Simulation summary

* Cd2ZnS3 (Imm2): r2SCAN (remark: signs depend on the cell's orientation) piezoelectric stress coefficient (e15) 0.26 C/m², piezoelectric stress coefficient (e24) -0.27 C/m², piezoelectric stress coefficient (e31) 0.23 C/m², piezoelectric stress coefficient (e32) -0.25 C/m², piezoelectric stress coefficient (e33) 0.03 C/m²
* BiInSe3 (R3m): r²SCAN+rVV10 and r²SCAN (remark: signs depend on the cell's orientation) piezoelectric stress coefficient (e15) -0.95 C/m², piezoelectric stress coefficient (e22) -1.91 C/m², piezoelectric stress coefficient (e31) -0.35 C/m², piezoelectric stress coefficient (e33) -0.31 C/m²